Calculated properties

vdW-DF-cx predicts that tetragonal CaMgLa2 in P4mm, no. 99 has a density of states within about 0.2 eV of the Fermi level of 1.252 states/eV per atom and a mean Fermi velocity of 2.735 10⁵ m/s.
r²SCAN predicts that tetragonal Ca2Rh5B2Sb in P4/mbm, no. 127 has a formation energy of -0.66 eV/atom.
r2SCAN+SOC predicts that Ag-site Cd (site 2 of 3) in tetragonal Pt3Ag5 in P4/mmm, no. 123 (1 out of 20) (remark: doubtful: it includes the strain energy of another functional's geometry) has a substitution energy of -0.56 eV.
r2SCAN+rVV10 predicts that amorphous La41Al28Hf17Si14 oxide (remark: a learned potential made the glass) has an electronic dielectric constant of 3.63 and a static dielectric constant of 15.8.